Simulation summary

## Bi6Cr2O15 in Ccc2
r2SCAN results
E$_{hull}$: 0.0 meV per atom
atomization energy per atom: 4.31 eV/atom
mass per unit volume: 7.22 g/cm³
formation energy with SOC: -1.442 eV/atom

## In$_3$HfF$_7$ in Cm
r2SCAN results
E$_{hull}$: 56 meV per atom
atomization energy per atom: 4.61 eV/atom
mass per unit volume: 4.97 g/cm³
formation energy with SOC: -2.816 eV/atom

## Gd3YO6 in Cmc21
r2SCAN results
E$_{hull}$: 82 meV per atom
atomization energy per atom: 7.00 eV/atom
mass per unit volume: 7.44 g/cm³

## Sr$_2$Fe$_3$O$_3$Se$_2$ in Pbam
r2SCAN results
E$_{hull}$: 101 meV per atom
atomization energy per atom: 4.83 eV/atom
mass per unit volume: 5.76 g/cm³

## BaAl$_2$SiS$_6$ in P1
r2SCAN results
E$_{hull}$: 0.0 meV per atom
atomization energy per atom: 4.60 eV/atom
mass per unit volume: 2.95 g/cm³

## SmScSe$_3$ in Cmcm
r2SCAN results
remark: 4f levels left out
E$_{hull}$: 0.0 meV per atom
mass per unit volume: 5.93 g/cm³

## NiSb$_3$(PO$_4$)$_6$ in R3
r2SCAN+U results
E$_{hull}$: 13 meV per atom
mass per unit volume: 3.76 g/cm³
formation energy with SOC: -2.064 eV/atom

## Cs$_2$CaCdBr$_6$ in P$\bar{3}$m1
r2SCAN+rVV10 results
E$_{hull}$: 9 meV per atom
atomization energy per atom: 3.27 eV/atom
mass per unit volume: 4.29 g/cm³